Computed values

1. Cu$_2$MnSe$_2$SnTe$_2$ (C2): r²SCAN+rVV10 antiferromagnetic-to-paramagnetic transition temperature 31 K, T$_{MFA}$ 45 K, T$_{CW}$ -71 K, width of the magnon spectrum 6.0 meV
2. Br$_4$I$_2$Rb$_2$Tc (C2/m): r²SCAN+rVV10 antiferromagnetic-to-paramagnetic transition temperature 29 K, T$_{MFA}$ 41 K, T$_{CW}$ -71 K, width of the magnon spectrum 9.7 meV, maximum spin-wave velocity 7.9 km/s, velocity of the slowest spin waves 3.7 km/s